Computed values

With r²SCAN, we obtain for LaFeZn11 in C2/m, no. 12 a unit-cell volume of 405.3 Å³ and a number of atoms in the cell of 26.